We ran r2SCAN meta-GGA on FeRuIrGa (#216) and found that its E_hull is 0.0 meV per atom, its crystal binding energy relative to isolated atoms is 5.58 eV atom⁻¹, its D(EF) is 0.36 per eV per atom, its γ_band is 3.44 mJ/(mol K²), its density is 12.95 g/cc and its formation energy with SOC is -0.336 eV atom⁻¹.
When Cu₃S₂Cl₂ (#10) is calculated with r2SCAN meta-GGA, the E_hull is 29 meV per atom, the crystal binding energy relative to isolated atoms is 3.35 eV atom⁻¹, the D(EF) is 0.34 per eV per atom, the γ_band is 5.60 mJ/(mol K²) and the density is 4.26 g/cc.
When Mg₃MnAu₄ (#123) is calculated with r2SCAN meta-GGA, the E_hull is 11 meV per atom, the crystal binding energy relative to isolated atoms is 3.29 eV atom⁻¹, the D(EF) is 0.31 per eV per atom, the γ_band is 5.92 mJ/(mol K²), the density is 11.02 g/cc and the formation energy with SOC is -0.542 eV atom⁻¹.
We ran r2SCAN meta-GGA on Sr₂ZnReO₆ (#87) and found that its E_hull is 19 meV per atom, its crystal binding energy relative to isolated atoms is 5.37 eV atom⁻¹, its D(EF) is 0.25 per eV per atom, its γ_band is 5.8 mJ/(mol K²), its density is 7.01 g/cc and its formation energy with SOC is -2.401 eV atom⁻¹.
When ScPdAs (#186) is calculated with r2SCAN meta-GGA, the E_hull is 77 meV per atom, the crystal binding energy relative to isolated atoms is 4.80 eV atom⁻¹, the D(EF) is 0.03 per eV per atom, the γ_band is 0.21 mJ/(mol K²) and the density is 7.07 g/cc.
When Ta₄Nb₄Au (#139) is calculated with r2SCAN meta-GGA, the E_hull is 3 meV per atom, the crystal binding energy relative to isolated atoms is 6.85 eV atom⁻¹, the D(EF) is 0.78 per eV per atom, the γ_band is 16.47 mJ/(mol K²), the density is 13.33 g/cc and the formation energy with SOC is -0.087 eV atom⁻¹.
When SrLa₂Mn₂O₇ (#107) is calculated with r2SCAN+U, the E_hull is 13 meV per atom, the D(EF) is 0.07 per eV per atom, the γ_band is 1.8 mJ/(mol K²) and the density is 6.30 g/cc.
When Pt₂CuGe (#123) is calculated with r2SCAN meta-GGA, the E_hull is 98 meV per atom, the crystal binding energy relative to isolated atoms is 5.03 eV atom⁻¹, the D(EF) is 0.32 per eV per atom, the γ_band is 3.00 mJ/(mol K²), the density is 15.37 g/cc and the formation energy with SOC is -0.223 eV atom⁻¹.
We ran r2SCAN+rVV10 on La₄ZnSe₃ (#139) and found that its E_hull is 14 meV per atom, its crystal binding energy relative to isolated atoms is 5.11 eV atom⁻¹, its D(EF) is 0.46 per eV per atom, its γ_band is 8.64 mJ/(mol K²) and its density is 6.22 g/cc.
When Hf₅GaSn₃ (#193) is calculated with r2SCAN meta-GGA, the E_hull is 0.0 meV per atom, the crystal binding energy relative to isolated atoms is 5.47 eV atom⁻¹, the D(EF) is 0.53 per eV per atom, the γ_band is 11.16 mJ/(mol K²), the density is 11.78 g/cc and the formation energy with SOC is -0.533 eV atom⁻¹.
When Ti₂AuIn (#59) is calculated with r2SCAN meta-GGA, the E_hull is 0.0 meV per atom, the crystal binding energy relative to isolated atoms is 4.20 eV atom⁻¹, the D(EF) is 0.45 per eV per atom, the γ_band is 4.24 mJ/(mol K²), the density is 9.40 g/cc and the formation energy with SOC is -0.424 eV atom⁻¹.
When CrPd₆Cu₅ (#65) is calculated with r2SCAN meta-GGA, the E_hull is 0.0 meV per atom, the crystal binding energy relative to isolated atoms is 4.10 eV atom⁻¹, the D(EF) is 0.44 per eV per atom, the γ_band is 12.5 mJ/(mol K²) and the density is 10.38 g/cc.
When Sr2NiRhGe2 (Ibam) is calculated with r2SCAN+rVV10, the E_hull is 48 meV per atom, the crystal binding energy relative to isolated atoms is 4.40 eV atom⁻¹, the D(EF) is 0.47 per eV per atom, the γ_band is 6.60 mJ/(mol K²) and the density is 5.53 g/cc.
We ran r2SCAN meta-GGA on Y₆Mg₂₃Te (#225) and found that its E_hull is 0.0 meV per atom, its crystal binding energy relative to isolated atoms is 2.40 eV atom⁻¹, its D(EF) is 0.60 per eV per atom, its γ_band is 42.6 mJ/(mol K²), its density is 2.75 g/cc and its formation energy with SOC is -0.190 eV atom⁻¹.
When BaIrO₂ (#63) is calculated with r2SCAN meta-GGA, the E_hull is 112 meV per atom, the crystal binding energy relative to isolated atoms is 5.47 eV atom⁻¹, the D(EF) is 0.23 per eV per atom, the γ_band is 2.16 mJ/(mol K²), the density is 8.69 g/cc and the formation energy with SOC is -1.759 eV atom⁻¹.
We ran r2SCAN meta-GGA on La₃Rh₂B₂P₃ (#139) and found that its E_hull is 101 meV per atom, its crystal binding energy relative to isolated atoms is 5.71 eV atom⁻¹, its D(EF) is 0.07 per eV per atom, its γ_band is 1.6 mJ/(mol K²) and its density is 6.26 g/cc.